Simulation summary

* Ni9CdInSnN3 in P3m1: r2SCAN meta-GGA unit cell volume (Z = 1) 169.2 Å³
* SrAl2S2Se2 in No. 66: r2SCAN meta-GGA cell volume V 712.7 Å³, number of atoms in the cell 28
* Mg2ZrO4 in R-3m: r2SCAN meta-GGA cell volume (hexagonal axes) 236.5 Å³, number of atoms in the cell 21
* FeMn4 in No. 87: HSE06 hybrid DFT (remark: not the ground state; doubtful) cell volume V (10 atoms) 102.4 Å³, volume per atom 10.24 Å³
* In2PAs in P-4m2: PET-OMAD-S (machine-learned potential) cell volume V 107.1 Å³, number of atoms in the cell 4
* TaNb3Bi4 in No. 25: DFT (PBE) volume of the unit cell 190.3 Å³, number of atoms in the cell 8, volume per atom 23.78 Å³
* Tl2PbBi2O6 in No. 147: r²SCAN+rVV10 cell volume 218.9 Å³, number of formula units Z 1
* CoAg2Ni6Cu6 in No. 42: EAM (force field) unit cell volume (60 atoms) 739.0 Å³, volume per atom 12.32 Å³
* BaSr3Mg8N8 in No. 10: r²SCAN+rVV10 unit cell volume 291.2 Å³, number of formula units Z 1, volume per atom 14.56 Å³
* YCu2O4 in No. 15: r2SCAN meta-GGA volume of the unit cell 303.5 Å³, number of formula units Z 4
* defect chalcopyrite CdGa2Te4: r²SCANh cell volume V 457.2 Å³, number of formula units Z 2
* AlGa2S3 in No. 8: rev-vdW-DF2 volume of the conventional unit cell (Z = 4) 525.9 Å³, volume per atom 21.91 Å³
* zincblende HgSe in No. 216: HSE06 hybrid DFT conventional cell volume (Z = 4) 235.9 Å³
* TiMoSi2 in No. 26: DFT (PBE) unit cell volume 116.3 Å³, number of formula units Z 2
* In3Bi2SbS6 in No. 8: rVV10 unit cell volume (24 atoms) 662.1 Å³, volume per atom 27.59 Å³
* cubic VFeSb: r2SCAN meta-GGA unit cell volume 191.4 Å³, number of atoms in the cell 12